DFT results

compound  symmetry  system  theory  result
monoclinic ZnSb₂  P2₁/c  -  r2SCAN+rVV10  Pugh ratio (K/G) 1.93; longitudinal wave speed cL 3.76 km s⁻¹; speed of sound (transverse waves) 2.08 km s⁻¹; vm 2.32 km s⁻¹; Debye temperature θD 221 K; minimum lattice thermal conductivity 0.45 W m⁻¹ K⁻¹
ilmenite MgSnO₃  -  holes  r2SCAN + SOC  Seebeck coefficient α for a doping density of 1e+18/cm³ at 600 K 849 μV/K; Seebeck coefficient α for a doping density of 1e+19/cm³ at 600 K 650 μV/K; Seebeck coefficient α for a doping density of 1e+20/cm³ at 600 K 452 μV/K; Seebeck coefficient α for a doping density of 1e+21/cm³ at 600 K 258 μV/K
orthorhombic LuInO₃  Pnma  -  r2SCAN shifted to the HSE06 gap  direct optical absorption onset E_onset at 1 μm⁻¹ 4.56 eV; calculated absorption onset relative to the band gap 0.45 eV; direct optical absorption onset E_onset at 10 μm⁻¹ 5.32 eV; 589 nm absorption coefficient due to k-conserving transitions 0.00 per μm; theoretical maximum power conversion efficiency of a 0.5 μm thick solar cell from direct absorption 0.0 %
monoclinic SrCa₃Hf₄O₁₂  Pm  -  HSE06  ΔHf -3.46 eV/atom
YFe4Sn6  I-42m  -  r2SCAN + SOC  magnetocrystalline anisotropy constant -0.79 MJ/m³; magnetocrystalline anisotropy (MCA) -0.28 meV per magnetic atom; net spin magnetization 0.48 T
cubic Au₃In  Pm-3m  -  sX-LDA  electronic density of states near the Fermi level (within about 0.2 eV) 0.251 states/eV per atom; average Fermi velocity 15.08 10⁵ m/s
La2Ni3RuGa4  P-4m2  -  r2SCAN  Fermi-level DOS projected onto La 5d orbitals (per eV per La atom) 0.69; Fermi-level DOS projected onto La 4f orbitals (per eV per La atom) 0.072; Fermi-level DOS projected onto Ni 3d orbitals (per eV per Ni atom) 0.41; Fermi-level DOS projected onto Ru 4d orbitals (per eV per Ru atom) 0.44; Fermi-level DOS projected onto Ga 4s orbitals (per eV per Ga atom) 0.036; Fermi-level DOS projected onto Ga 4p orbitals (per eV per Ga atom) 0.44
tetragonal ZrGa₃  I4/mmm  -  r2SCAN  imaginary part of the interband dielectric function at 3 eV 31; imaginary part of the interband dielectric function at 5 eV 11
tetragonal Cs₂ZnGeTe₄  I-42m  -  PBEsol  bulk modulus B0 18 GPa
orthorhombic LaNbPt₂Sn₂  Pmn2₁  -  r2SCAN  G 47.9 GPa; Young's modulus 126 GPa; Poisson's ratio 0.31; density 10.1 g cm⁻³; bulk modulus −V(∂P/∂V) 112 GPa; AU 0.14
cubic InAs(100)/cubic CdS(100) heterojunction, fit 2  -  -  HSE06  VBO (InAs − CdS) 1.15 eV
CaMg5As4  P-3m1  (10-10) surface, ending in half a plane of Mg2As2 over half a plane of Mg2As2 and CaMg, from the bulk band edges  HSE06  valence band maximum below the vacuum level 5.25 eV